[MACE-MPA-0 (machine-learned potential)] Cd5S2Se3 in C2: cell volume V = 571.8 Å³, number of formula units Z = 2
[PBEsol] Nb4W3 in No. 8: unit cell volume (Z = 2) = 232.3 Å³
[r2SCAN] GeSe2 in No. 43: volume of the conventional unit cell = 2202 Å³, number of formula units Z = 24
[r2SCAN] Hf3NiAl2N in No. 227: volume of the unit cell (112 atoms) = 1674 Å³, volume per atom = 14.95 Å³
[r2SCAN+rVV10] Sr2PdH4 in No. 160: unit cell volume (hexagonal axes) = 346.3 Å³, number of formula units Z = 3
[r2SCAN] Ba5Au2Ga in No. 140: unit-cell volume (Z = 4) = 1241 Å³
[HSE06+D3] CS2 in No. 62: cell volume (12 atoms) = 357.3 Å³
[r2SCAN] Na2ZnSnSeTe3 in No. 8: cell volume (Z = 2) = 543.2 Å³
[MACE-MPA-0 (machine-learned potential)] Pb2BiNbO6 in No. 123: unit cell volume = 156.7 Å³, number of atoms in the cell = 10, volume per atom = 15.67 Å³
[r2SCAN+U] Sr2Cu2VF12 in No. 2: cell volume (17 atoms) = 213.9 Å³, volume per atom = 12.58 Å³
[HSE06] CuAsSe in No. 164: volume of the unit cell (Z = 2) = 130.4 Å³
[r2SCAN] TiVMo2N2 in No. 44: unit cell volume (12 atoms) = 137.3 Å³, volume per atom = 11.44 Å³
[r2SCAN] Na4BaP2 in No. 166: volume of the conventional unit cell (hexagonal axes) = 532.1 Å³, number of formula units Z = 3, volume per atom = 25.34 Å³
[r2SCAN+rVV10] ScTe2 in No. 164: unit cell volume = 90.66 Å³, number of formula units Z = 1, volume per atom = 30.22 Å³
[PBE] SnGe2O6 in C2: conventional cell volume = 281.5 Å³, number of formula units Z = 2
[EAM (force field)] Pt5Ag in No. 123: unit-cell volume (6 atoms) = 91.23 Å³
[PET-OMat-S (machine-learned potential)] Mg5Pb3S4Se2Te2 in No. 107: unit cell volume (Z = 2) = 794.2 Å³
[HSE03+SOC] BaMg2Cu2 in No. 139: cell volume V = 245.1 Å³, number of formula units Z = 2
[r2SCAN] SrTl7 in Fm-3m: volume of the conventional unit cell (32 atoms) = 965.4 Å³
[PBEsol] Zn2SSe in No. 160: volume of the conventional unit cell (hexagonal axes) = 249.6 Å³, number of formula units Z = 3, volume per atom = 20.80 Å³
[r2SCAN+rVV10] VCu3P2 in No. 12: unit cell volume = 1803 Å³, number of formula units Z = 24
[rVV10] C2H4P4 in No. 9: unit cell volume = 647.1 Å³, number of atoms in the cell = 40
[r2SCAN] Y2Re2O7 in No. 227: unit cell volume = 1076 Å³, number of formula units Z = 8
[optB88-vdW] Ta3Nb3Te8 in No. 174: unit cell volume (14 atoms) = 369.5 Å³